r2SCAN meta-GGA run on cubic NaLaOsH6 (sodium lanthanum osmium hydride) [F-43m, #216] finished: conduction-band density-of-states effective mass = 1.8 mₑ, effective conduction band density of states (300 K) = 5.9e+19 cm^-3, energy difference between the first and second conduction bands = 1.03 eV, hole effective mass mp* = 5.6 mₑ, hole DOS mass mdh = 10 mₑ, hole effective density of states (Nv) at room temperature = 7.9e+20 cm^-3